First-principles data

When BaLa2Cd in P4mm is calculated with GGA-PBEsol, the unit cell volume is 141.5 Å³ and the number of atoms in the cell is 4.